Computed values

Mg2CdZnTe4 (space group Cm, No. 8) by MACE-MPA-0 (machine-learned potential) -> unit cell volume 544.3 Å³, number of atoms in the cell 16